At the DFT-HSE06 level, As4Be2GeSn (I-4, #82) (biaxially strained by +1% in the (001) plane) shows a lowest optical phonon at the zone centre (negative if imaginary) of 94.07 cm⁻¹.